Computed values

According to r2SCAN + spin-orbit coupling, holes in Be₂P₄SiSn [I4̄] has a maximum power factor divided by relaxation time at 300 K of 11 ×10¹⁰ W/(m K² s), a maximum power factor divided by relaxation time at 600 K of 38 ×10¹⁰ W/(m K² s) and a maximum power factor divided by relaxation time at 900 K of 75 ×10¹⁰ W/(m K² s).
According to r2SCAN + spin-orbit coupling, electrons in MgAl2Te3Se [P1] has a (PF/τ)_max (300 K, abs(S) ≥ 100 μV/K) of 6.2 ×10¹⁰ W/(m K² s) and a (PF/τ)_max (600 K, abs(S) ≥ 100 μV/K) of 36 ×10¹⁰ W/(m K² s).
According to HSE06 + spin-orbit coupling, electrons in Ba2BiSbS5 [Cmc21] has a (PF/τ)_max (600 K, abs(S) ≥ 100 μV/K) of 7.8 ×10¹⁰ W/(m K² s).
At the r2SCAN + spin-orbit coupling level, holes in rubidium arsenide Rb₂As₃ [Fmmm] (remark: The undoped crystal's own electrons and holes change the coefficient by 10 μV/K or more up to 10¹⁸ per cm³ at 600 K and up to 10¹⁹ at 900 K, and the second set's often at heavier doping and lower temperature too. Those values hang on the gap, and on giving electrons and holes the same relaxation time. r2SCAN usually makes a gap too narrow. HSE06 gives these bands a gap of 0.93 eV) shows a maximum power factor divided by relaxation time at 300 K of 3.5 ×10¹⁰ W/(m K² s), a maximum power factor divided by relaxation time at 600 K of 9.0 ×10¹⁰ W/(m K² s) and a maximum power factor divided by relaxation time at 900 K of 14 ×10¹⁰ W/(m K² s).
According to hybrid DFT (HSE06), electron carriers in cesium terbium sulfide CsTbS₂ [P6₃/mmc] has a maximum power factor divided by relaxation time at 300 K of 11 ×10¹⁰ W/(m K² s), a maximum power factor divided by relaxation time at 600 K of 30 ×10¹⁰ W/(m K² s) and a maximum power factor divided by relaxation time at 900 K of 51 ×10¹⁰ W/(m K² s).
According to HSE06 + spin-orbit coupling, electron carriers in potassium titanium sulfide K₂TiS₃ [C2/c] has a maximum power factor divided by relaxation time at 300 K of 17 ×10¹⁰ W/(m K² s), a maximum power factor divided by relaxation time at 600 K of 27 ×10¹⁰ W/(m K² s) and a maximum power factor divided by relaxation time at 900 K of 31 ×10¹⁰ W/(m K² s).
According to HSE06 + spin-orbit coupling, electrons in GeSbTe3 [R-3] has a (PF/τ)_max (300 K, abs(S) ≥ 100 μV/K) of 1.4 ×10¹⁰ W/(m K² s).
According to HSE06 + spin-orbit coupling, electron carriers in S₄Sn₅Te [C2/m] has a (PF/τ)_max (600 K, abs(S) ≥ 100 μV/K) of 28 ×10¹⁰ W/(m K² s).
According to HSE06 + spin-orbit coupling, electron carriers in AlInSe₃TeZn [P1] has a maximum power factor divided by relaxation time at 300 K of 3.5 ×10¹⁰ W/(m K² s), a maximum power factor divided by relaxation time at 600 K of 14 ×10¹⁰ W/(m K² s) and a maximum power factor divided by relaxation time at 900 K of 29 ×10¹⁰ W/(m K² s).
At the r2SCAN + spin-orbit coupling level, electron carriers in CuAu-ordered AlCuS₂ shows a maximum power factor divided by relaxation time at 300 K of 7.5 ×10¹⁰ W/(m K² s), a maximum power factor divided by relaxation time at 600 K of 31 ×10¹⁰ W/(m K² s) and a maximum power factor divided by relaxation time at 900 K of 70 ×10¹⁰ W/(m K² s).
According to HSE06 + spin-orbit coupling, electrons in Cs3PtH5 [P4/mbm] has a maximum power factor divided by relaxation time at 300 K of 8.7 ×10¹⁰ W/(m K² s), a maximum power factor divided by relaxation time at 600 K of 22 ×10¹⁰ W/(m K² s) and a maximum power factor divided by relaxation time at 900 K of 34 ×10¹⁰ W/(m K² s).
According to HSE06 + spin-orbit coupling, electron carriers in Ag₂BaGeS₃Se [Cm] has a maximum power factor divided by relaxation time at 300 K of 2.0 ×10¹⁰ W/(m K² s), a maximum power factor divided by relaxation time at 600 K of 6.1 ×10¹⁰ W/(m K² s) and a maximum power factor divided by relaxation time at 900 K of 13 ×10¹⁰ W/(m K² s).
According to HSE06 + spin-orbit coupling, electrons in Ba2PtZrO6 [Fm-3m] has a maximum power factor divided by relaxation time at 300 K of 37 ×10¹⁰ W/(m K² s), a maximum power factor divided by relaxation time at 600 K of 67 ×10¹⁰ W/(m K² s) and a maximum power factor divided by relaxation time at 900 K of 94 ×10¹⁰ W/(m K² s).
At the HSE06 + spin-orbit coupling level, holes in calcium zinc arsenide Ca₂Zn₂As₃ [C2/m] shows a maximum power factor divided by relaxation time at 300 K of 8.9 ×10¹⁰ W/(m K² s), a maximum power factor divided by relaxation time at 600 K of 17 ×10¹⁰ W/(m K² s) and a maximum power factor divided by relaxation time at 900 K of 24 ×10¹⁰ W/(m K² s).
At the r2SCAN + spin-orbit coupling level, electron carriers in Ba₂O₆RhTe [R3̄m] (remark: The undoped crystal's own electrons and holes change the coefficient by 10 μV/K or more up to 10¹⁸ per cm³ at 600 K and up to 10¹⁹ at 900 K, and the second set's often at heavier doping and lower temperature too. Those values, of which some even have their sign reversed, hang on the gap, and on giving electrons and holes the same relaxation time. r2SCAN usually makes a gap too narrow. HSE06 gives these bands a gap of 1.47 eV) shows a maximum power factor divided by relaxation time at 300 K of 14 ×10¹⁰ W/(m K² s), a maximum power factor divided by relaxation time at 600 K of 17 ×10¹⁰ W/(m K² s) and a maximum power factor divided by relaxation time at 900 K of 20 ×10¹⁰ W/(m K² s).
At the r2SCAN + spin-orbit coupling level, electron carriers in Ag₂S₄SbY [P2/m] (remark: The undoped crystal's own electrons and holes change the coefficient by 10 μV/K or more up to 10¹⁸ per cm³ at 600 K and up to 10¹⁹ at 900 K, and the second set's often at heavier doping and lower temperature too. Those values hang on the gap, and on giving electrons and holes the same relaxation time. r2SCAN usually makes a gap too narrow. HSE06 gives these bands a gap of 0.79 eV) shows a (PF/τ)_max (300 K, abs(S) ≥ 100 μV/K) of 6.0 ×10¹⁰ W/(m K² s) and a (PF/τ)_max (600 K, abs(S) ≥ 100 μV/K) of 45 ×10¹⁰ W/(m K² s).
According to HSE06 + spin-orbit coupling, electron carriers in strontium scandium aluminum sulfide Sr₂ScAlS₅ [Cmc2₁] has a maximum power factor divided by relaxation time at 300 K of 4.3 ×10¹⁰ W/(m K² s), a maximum power factor divided by relaxation time at 600 K of 12 ×10¹⁰ W/(m K² s) and a maximum power factor divided by relaxation time at 900 K of 17 ×10¹⁰ W/(m K² s).
At the r2SCAN + spin-orbit coupling level, holes in N₂O₆Sr [Pa3̄] (remark: The holes are so heavy that they may hop rather than move in bands, which the calculation assumes) shows a maximum power factor divided by relaxation time at 300 K of 8.6 ×10¹⁰ W/(m K² s), a maximum power factor divided by relaxation time at 600 K of 7.7 ×10¹⁰ W/(m K² s) and a maximum power factor divided by relaxation time at 900 K of 7.1 ×10¹⁰ W/(m K² s).
At the r2SCAN + spin-orbit coupling level, electron carriers in monoclinic Bi₄O₁₂Ti₃ shows a maximum power factor divided by relaxation time at 300 K of 3.5 ×10¹⁰ W/(m K² s), a maximum power factor divided by relaxation time at 600 K of 10 ×10¹⁰ W/(m K² s) and a maximum power factor divided by relaxation time at 900 K of 16 ×10¹⁰ W/(m K² s).
According to HSE06 + spin-orbit coupling, holes in FeP₄Si₄ [P1] has a maximum power factor divided by relaxation time at 300 K of 9.0 ×10¹⁰ W/(m K² s), a maximum power factor divided by relaxation time at 600 K of 32 ×10¹⁰ W/(m K² s) and a maximum power factor divided by relaxation time at 900 K of 53 ×10¹⁰ W/(m K² s).
According to r2SCAN + spin-orbit coupling, holes in aluminum sulfide Al₂S₃ [I4₁/amd] has a maximum power factor divided by relaxation time at 300 K of 15 ×10¹⁰ W/(m K² s), a maximum power factor divided by relaxation time at 600 K of 21 ×10¹⁰ W/(m K² s) and a maximum power factor divided by relaxation time at 900 K of 23 ×10¹⁰ W/(m K² s).
According to HSE06 + spin-orbit coupling, electron carriers in Se₂Te [R3̄m] has a (PF/τ)_max (300 K, abs(S) ≥ 100 μV/K) of 2.0 ×10¹⁰ W/(m K² s), a (PF/τ)_max (600 K, abs(S) ≥ 100 μV/K) of 5.9 ×10¹⁰ W/(m K² s) and a (PF/τ)_max (900 K, abs(S) ≥ 100 μV/K) of 17 ×10¹⁰ W/(m K² s).
At the HSE06 + spin-orbit coupling level, electron carriers in GeHfO₄ [I4₁/amd] shows a maximum power factor divided by relaxation time at 300 K of 2.8 ×10¹⁰ W/(m K² s), a maximum power factor divided by relaxation time at 600 K of 7.7 ×10¹⁰ W/(m K² s) and a maximum power factor divided by relaxation time at 900 K of 14 ×10¹⁰ W/(m K² s).
According to HSE06 + spin-orbit coupling, holes in Ba2Si [Pnma] has a (PF/τ)_max (300 K, abs(S) ≥ 100 μV/K) of 3.8 ×10¹⁰ W/(m K² s).